Simulation summary

## Fm-3m PbSe(110) on F-43m InP(110)
r2SCAN+rVV10 with HSE06 band edges results
valence band lineup (film measured from the substrate): 0.390 eV

## tetragonal CdSiAs<sub>2</sub>(110)/tetragonal MgSiAs<sub>2</sub>(110) heterostructure
HSE06 results
remark: not checked against measurements
valence band lineup (film measured from the substrate): 0.36 eV
conduction band lineup (film measured from the substrate): 0.08 eV

## zinc-blende AlSb(100)/cubic GaSb(100) heterostructure, lattice match 2
r2SCAN+rVV10 with HSE06 band edges results
valence band lineup (film measured from the substrate): -0.50 eV
expt.: the interface of GaSb with AlSb: valence band offset 0.4 eV (in size, superlattice, photoemission)

## Pmc21 InGaN2(110) [wurtzite (10-10)] on P42/mnm MgF2(101)
r2SCAN+rVV10 with HSE06 band edges results
valence band lineup (film measured from the substrate): 4.62 eV
conduction band lineup (film measured from the substrate): -3.42 eV

## chalcopyrite MgGeAs<sub>2</sub>(001)/cubic InAs(100) heterostructure
r2SCAN+rVV10 with HSE06 band edges results
remark: not checked against measurements
valence band lineup (film measured from the substrate): -0.20 eV
conduction band lineup (film measured from the substrate): 1.02 eV

## antifluorite Na<sub>2</sub>O(111)/hexagonal WSe<sub>2</sub>(0001) heterostructure, lattice match 2
r2SCAN+rVV10 with HSE06 band edges results
valence band lineup (film measured from the substrate): 0.333 eV
conduction band lineup (film measured from the substrate): 2.51 eV

## R-3c Ba3W2O9(11-20) on P42/mnm TiO2(100)
r2SCAN+rVV10 with HSE06 band edges results
valence band lineup (film measured from the substrate): 0.63 eV
conduction band lineup (film measured from the substrate): 2.18 eV

## I-42d ZnSiAs2(100) on F-43m BeTe(100), fit 2
HSE06 results
remark: not checked against measurements
valence band lineup (film measured from the substrate): -0.27 eV
conduction band lineup (film measured from the substrate): -0.96 eV

## tetragonal ZnGa<sub>2</sub>Se<sub>4</sub>(001)/cubic YN(100) heterostructure
r2SCAN+rVV10 with HSE06 band edges results
valence band lineup (film measured from the substrate): -0.12 eV
conduction band lineup (film measured from the substrate): 1.25 eV

## C2/c Cs2PaF7(001) on Fm-3m NdN(100)
r2SCAN+rVV10 with HSE06 band edges results
remark: 4f levels left out
valence band lineup (film measured from the substrate): -5.36 eV
conduction band lineup (film measured from the substrate): -0.00368 eV

## cubic BaZrO<sub>3</sub>(110)/tetragonal CuGaTe<sub>2</sub>(110) heterostructure
r2SCAN+rVV10 with HSE06 band edges results
valence band lineup (film measured from the substrate): -3.47 eV
conduction band lineup (film measured from the substrate): 0.0145 eV

## tetragonal SnF<sub>4</sub>(001)/hexagonal CdS(10-10) heterostructure
r2SCAN+rVV10 with HSE06 band edges results
valence band lineup (film measured from the substrate): -4.93 eV
conduction band lineup (film measured from the substrate): -1.57 eV